HSE06 gives trigonal Y₂ScN₃ (No. 164) a calculated smallest direct band-gap energy Eg,dir of 1.64 eV and a calculated fundamental gap including spin–orbit effects of 0.98 eV.
r2SCAN predicts that CaSi2 on Ge(110) has an interface energy E_int of 0.09 J/m^2.
r2SCAN predicts that GeSi2S6 (C2/c) has a κph,a (300 K, r2SCAN BTE) of 3.39 W m-1 K-1, a κ_lat,b (300 K, BTE, r2SCAN) of 2.94 W m-1 K-1, a c-axis lattice thermal conductivity at room temperature from the Boltzmann transport equation with r2SCAN of 2.79 W m-1 K-1, a cutoff MFP giving half of the total lattice thermal conductivity at room temperature by the BTE with the r2SCAN meta-GGA of 34.9 nm, an isotope-pure κph at room temperature, averaged over directions (BTE, r2SCAN) of 3.06 W m-1 K-1 and a four-phonon contribution to the total scattering rate of heat-carrying phonons at room temperature (BTE, r2SCAN) of 19.0 %.
r2SCAN gives monoclinic MgVO₂ (No. 13) a B0 of 177 GPa.
r2SCAN+rVV10 predicts that trigonal AlGeSe₃ (No. 162) (remark: without LO-TO splitting) has a highest Γ-point phonon frequency of 341 1/cm.
HSE06 predicts that triclinic C₁₂H₈IN₃ (No. 2) has a calculated smallest direct band-gap energy Eg,dir of 3.83 eV, a calculated fundamental gap including spin–orbit effects of 3.76 eV and a calculated minimum direct band gap with spin-orbit coupling of 3.82 eV.
PBEsol gives orthorhombic Ba₂Ag₂In (No. 71) an electronic density of states near the Fermi level (within about 0.4 eV) of 0.615 states/eV per atom.
HSE06+SOC predicts that holes in the valence band of rhombohedral Ba₃Sc₄O₉ (No. 148) has a S at carrier concentration 1e+18 cm⁻³ and T = 300 K of 569 μV/K, a S at carrier concentration 1e+19 cm⁻³ and T = 300 K of 373 μV/K, a S at carrier concentration 1e+20 cm⁻³ and T = 300 K of 196 μV/K and a S at carrier concentration 1e+21 cm⁻³ and T = 300 K of 108 μV/K.
r2SCAN+U+rVV10 gives triclinic KTiBr₃ (No. 1) an elastic constant C24 of 0.1 GPa, an elastic constant C25 of 0.2 GPa, an elastic constant C26 of -0.2 GPa, an elastic constant C34 of -0.1 GPa, an elastic constant C35 of 0.2 GPa and an elastic constant C36 of -0.2 GPa.
r2SCAN shifted to the HSE06 gap gives monoclinic LaMo₂SbO₉ (No. 15) a refractive index for 589 nm light polarised parallel to the b-axis of 2.04, a n (λ = 589 nm, E at 58° to c) of 2.04 and a real part of the refractive index at 589 nm with the electric field 24° off the a axis of 2.07.
r2SCAN+rVV10 predicts that triclinic NaAg₂IrBr₈ (No. 2) has an avg. Bader vol. (Na) of 9.4 Å3, an avg. Bader vol. (Ag) of 18.4 Å3, an avg. Bader vol. (Ir) of 16.1 Å3 and an avg. Bader vol. (Br) of 32.3 Å3.
r2SCAN gives Y3CmV4O16 (C222) a me* of 1.20 m_0.
HSE06 gives a Cr dopant on a Ti site in L12 TiIr₃ (1 out of 8) an energy of substitution of 3.53 eV.
r2SCAN predicts that trigonal Ba₃AlSn₂O₉ (No. 164) has a bare plasma frequency ωpl of 1.29 eV, an rms electron group velocity at EF of 1.52 ×10⁵ m/s, a bulk resistivity × electron mean free path of 49.3 ×10⁻¹⁶ Ω m², an ωp,min of 1.15 eV, a maximum plasma frequency of 1.35 eV and a best-axis ρλ of 44.9 ×10⁻¹⁶ Ω m².
PBEsol+DMFT gives O1-nickel dioxide (No. 164) a max. long-lived d moment (PM state) of 0.000 μB and a highest instantaneous on-site magnetic moment of the d electrons of 1.196 μB.
MACE-MPA-0 (machine-learned potential) predicts that MoAgNi2 (I-4m2) has a lowest zone-center optical phonon frequency (negative if imaginary) of 107.8 1/cm.
r2SCAN predicts that tetragonal Pd₃Pt₂Ag (No. 123) has a calculated bandgap of 0.00 eV.
r2SCAN with HSE06 band edges gives As on Ge's site in rutile GeO2 (P42/mnm) (remark: further charges may be stable) a number of unpaired spins in charge state +1 of 0.00 and a number of unpaired spins in charge state 0 of 1.
r2SCAN+U gives monoclinic Mg₅NiO₆ (No. 12) a dω/dP of the highest-frequency phonon of 3.9 cm-1/GPa, a Grüneisen parameter of the highest-frequency mode of 1.17, a min. Grüneisen γ (modes ≥ 50 cm-1) of 0.91 and a bulk modulus of elasticity of 174 GPa.
r2SCAN gives hexagonal TiRhAl (No. 189) a first-neighbor distance r(Rh–Al) of 2.53 Å and a first-neighbor distance r(Ti–Rh) of 2.70 Å.
r2SCAN with HSE06 band edges predicts that an interstitial H atom in tetragonal Cu₂AlBS₄ (No. 82) has an E(+1/-1) - E_VBM of 1.19 eV and an E_CBM - E(+1/-1) of 1.81 eV.
r2SCAN+rVV10 predicts that trigonal RaSr₂Bi₂ (No. 164) has an energy above the hull (EAH) of 0.0 meV per atom, an E_coh of 3.22 eV per atom, a calculated density of 5.96 g/cm³ and a formation enthalpy with spin-orbit coupling of -1.077 eV per atom.
r2SCAN gives Ga2Al2As3Bi (Fmm2) a formation energy of -0.37 eV per atom.
HSE06 predicts that BaLaTe2 (R-3m) has a calculated bandgap of 0.00 eV.
r2SCAN gives orthorhombic WCo₆Pt (No. 38) a calculated density of 12.83 g/cm³, an energy relative to competing phases of 185 meV per atom, an E_coh of 5.13 eV per atom and a DOS at the Fermi level of 0.86 per eV per atom.
r2SCAN gives rhombohedral Rb₃Be₂F₈ (No. 166) a real dielectric function ε1(633 nm) of 2.2 and an imaginary relative permittivity (2nk) at 633 nm of 0.20.
r2SCAN+rVV10 predicts that Hg3Cd3Sb2Br6 (P-3m1) has a V/N of 31.8 Å3/atom.
PBEsol predicts that monoclinic Rb₂ZrClI₃Br₂ (No. 8) has a V/N of 37.1 Å3/atom.
r2SCAN predicts that tetragonal YCo₄B₄ (No. 86) has a resistivity–mean free path product along the worst axis of 76.8 ×10⁻¹⁶ Ω m².
r2SCAN shifted to the HSE06 gap gives ZnTeO4 (P2/c) a threshold energy for direct absorption of 1 per micrometer of 3.27 eV, a calculated absorption onset relative to the band gap of 0.56 eV, a threshold energy for direct absorption of 10 per micrometer of 4.22 eV, a direct contribution to the absorption coefficient at 589 nm of 0.00 per μm and an ideal PCE at 0.5 μm absorber thickness (direct transitions only) of 2.1 %.
r2SCAN gives triclinic LaNbO₃(TeO₃) (No. 2) a hole mass 9° off the ab-plane normal of 2.0 m_0, a hole effective mass mh* at 31° from [100] of 27 m_0 and a hole effective mass mh* at 31° from [010] of 38 m_0.
r2SCAN gives MoSi2-type Hf₂Cu (No. 139) (remark: metallic, and in good metals electrons carry most of the heat) an electronic part of the thermal conductivity at room temperature derived from the electrical resistivity via the W–F law of 24 W m-1 K-1, a B/G ratio of 2.09, a longitudinal elastic wave velocity (vl) of 4.06 km s⁻¹, a shear-wave speed cs of 2.19 km s⁻¹, an average sound speed v_avg of 2.45 km s⁻¹, a Debye temperature TD of 276 K and a minimum phonon thermal conductivity of 0.67 W m-1 K-1.